Pd2YZn (space group P6_3/mmc, #194) was studied in r²SCAN, where its shear modulus of elasticity equals 39.0 GPa, its E equals 105 GPa, its lateral contraction ratio ν equals 0.34, its volumetric mass density equals 8.24 g/cc, its modulus of hydrostatic compression equals 111 GPa and its AU equals 0.04.
AlLa4 (space group C2/m, #12) was studied in r²SCAN, where its shear modulus of elasticity equals 15.5 GPa, its E equals 39.3 GPa, its lateral contraction ratio ν equals 0.26, its volumetric mass density equals 5.87 g/cc, its modulus of hydrostatic compression equals 27.1 GPa and its AU equals 2.8.
Within r²SCAN+rVV10, GeLaSb (space group Cmcm, #63) is found to have a shear modulus of elasticity of 43 GPa and an E of 108 GPa.
Within r²SCAN, B6HfNb2 (space group P6/mmm, #191) is found to have a shear modulus of elasticity of 223 GPa, an E of 530 GPa, a lateral contraction ratio ν of 0.19, a volumetric mass density of 8.39 g/cc, a modulus of hydrostatic compression of 281 GPa and an AU of 0.23.